First-principles data

Compound	Space group	Theory	Energy above hull [meV/atom]	Cohesive energy [eV/atom]	States at Fermi level [per eV per atom]	Unenhanced Sommerfeld coefficient [mJ/(mol K²)]	Density [g/cm³]	Formation energy with spin-orbit coupling [eV/atom]
Ti2Mn2RuIrSi2	P-4m2	DFT (r2SCAN)	103	5.50	0.43	8.08	9.11	-0.674